Simulation summary

## Pt4IrRh3 (C2/m)
r²SCAN results
perceptual lightness L*: 92
redness (a*): 0.00
CIELAB b*: 3
C*_ab: 3

## Zn6Au5La3 (Immm)
r²SCAN results
perceptual lightness L*: 83
redness (a*): -2
CIELAB b*: 7
C*_ab: 7

## Sc4AlC2Bi (P-6m2)
r²SCAN results
perceptual lightness L*: 75
redness (a*): -2
CIELAB b*: 8
C*_ab: 9

## PtTe (R-3m)
r2SCAN+rVV10 results
perceptual lightness L*: 83
redness (a*): -2
CIELAB b*: 6
C*_ab: 7

## PaNi2H6 (P6/mmm)
r²SCAN results
perceptual lightness L*: 70
redness (a*): -3
CIELAB b*: 1
C*_ab: 3

## Rh5NbMg4 (P4/mmm)
r²SCAN results
perceptual lightness L*: 78
redness (a*): -3
CIELAB b*: 3
C*_ab: 4

## Ti8FeCu3 (P4/mmm)
r²SCAN results
perceptual lightness L*: 82
redness (a*): -2
CIELAB b*: 5
C*_ab: 6

## Sc3S4 (I4/mmm)
r²SCAN results
perceptual lightness L*: 55
redness (a*): -11
CIELAB b*: -7
C*_ab: 13

## Sr2ZnIn (P4/mmm)
r²SCAN results
perceptual lightness L*: 82
redness (a*): 1
CIELAB b*: -3
C*_ab: 3

## NiTaP (Pnma)
r²SCAN results
perceptual lightness L*: 75
redness (a*): 0.00
CIELAB b*: 3
C*_ab: 3

## Pt3Ca2As (R-3m)
r²SCAN results
perceptual lightness L*: 83
redness (a*): -1
CIELAB b*: 4
C*_ab: 4

## AlRhTi2 (I4/mmm)
r²SCAN results
perceptual lightness L*: 76
redness (a*): 0.00
CIELAB b*: -1
C*_ab: 1

## Pt3YP (P4mm)
r²SCAN results
perceptual lightness L*: 79
redness (a*): 2
CIELAB b*: 4
C*_ab: 5

## Pd3HfSc2 (Cmmm)
r²SCAN results
perceptual lightness L*: 71
redness (a*): 9
CIELAB b*: 25
C*_ab: 26

## Ru3Hf3GeAs2 (P-62m)
r²SCAN results
perceptual lightness L*: 77
redness (a*): 2
CIELAB b*: 2
C*_ab: 3

## RhThH6 (R-3m)
r²SCAN results
perceptual lightness L*: 49
redness (a*): 0.00
CIELAB b*: 2
C*_ab: 2

## Bi2Mg (Cmcm)
r2SCAN+rVV10 results
perceptual lightness L*: 81
redness (a*): 2
CIELAB b*: 0.00
C*_ab: 2

## Mn2FeGa (Fm-3m)
r²SCAN results
perceptual lightness L*: 76
redness (a*): 1
CIELAB b*: 4
C*_ab: 4

## BaRh2Sn2 (Fddd)
r²SCAN results
perceptual lightness L*: 70
redness (a*): 1
CIELAB b*: 1
C*_ab: 1

## Hf4AgIn (Cmmm)
r²SCAN results
perceptual lightness L*: 77
redness (a*): 4
CIELAB b*: 0.00
C*_ab: 4

## AuIrSr6 (C2/m)
r2SCAN+rVV10 results
perceptual lightness L*: 79
redness (a*): 0.00
CIELAB b*: 9
C*_ab: 9

## Cu5GaSi (Cmcm)
r²SCAN results
perceptual lightness L*: 83
redness (a*): 3
CIELAB b*: 2
C*_ab: 3

## Zn2FrF6 (P-31m)
r²SCAN results
perceptual lightness L*: 43
redness (a*): -8
CIELAB b*: 43
C*_ab: 44

## Pd2MgTb2 (P4/mbm)
r²SCAN results
perceptual lightness L*: 78
redness (a*): 0.00
CIELAB b*: 6
C*_ab: 6

## W2N (P63/mmc)
r²SCAN results
perceptual lightness L*: 74
redness (a*): 1
CIELAB b*: 5
C*_ab: 5

## IrRh5Hf4 (C2/m)
r²SCAN results
perceptual lightness L*: 77
redness (a*): 1
CIELAB b*: 5
C*_ab: 5

## TbH3 (P-3c1)
r²SCAN results
perceptual lightness L*: 58
redness (a*): 2
CIELAB b*: -6
C*_ab: 6

## BiPuO4 (I41/amd)
r2SCAN+U results
perceptual lightness L*: 49
redness (a*): -5
CIELAB b*: -4
C*_ab: 6

## Co2As (Fm-3m)
r²SCAN results
perceptual lightness L*: 77
redness (a*): -1
CIELAB b*: 6
C*_ab: 6

## Zr2Hf (Pnma)
r²SCAN results
perceptual lightness L*: 83
redness (a*): -2
CIELAB b*: 1
C*_ab: 2

## La2RuAu (Amm2)
r²SCAN results
perceptual lightness L*: 78
redness (a*): -1
CIELAB b*: 0.00
C*_ab: 1

## Pt3PdSb8 (R-3)
r²SCAN results
perceptual lightness L*: 81
redness (a*): 0.00
CIELAB b*: -1
C*_ab: 1